We ran DFT-r2SCAN on rhombohedral K₄Au₇Ge₂ [R3̄m, rhombohedral] and found that its volume of the unit cell (hexagonal axes) is 1028 Å³ and its number of formula units Z is 3. When Zn2SSe [P3m1] is calculated with DFT-r2SCAN, the unit cell volume (8 atoms) is 169.0 Å³. When TaMo5 [P-3m1] is calculated with TPSS, the unit cell volume is 95.94 Å³, the number of atoms in the cell is 6 and the volume per atom is 15.99 Å³. When LiNbO3-type lithium tantalate is calculated with OFR2, the volume of the conventional unit cell (hexagonal axes) is 315.2 Å³ and the number of atoms in the cell is 30. We ran DFT-r2SCAN on monoclinic Li₂AgTcCl₈ [C2/m, monoclinic] and found that its unit cell volume is 565.7 Å³, its number of formula units Z is 2 and its volume per atom is 23.57 Å³. We ran DFT-PBEsol on hexagonal Ru₃Ir [P6̄m2, hexagonal] and found that its volume of the conventional unit cell (4 atoms) is 54.00 Å³ and its volume per atom is 13.50 Å³. We ran DFT-PBEsol on orthorhombic YSn₂ [Cmcm, orthorhombic] and found that its cell volume V is 303.4 Å³ and its number of atoms in the cell is 12. We ran DFT-PBEsol on orthorhombic YNiGeSi [Cmcm, orthorhombic] and found that its conventional cell volume (16 atoms) is 264.1 Å³.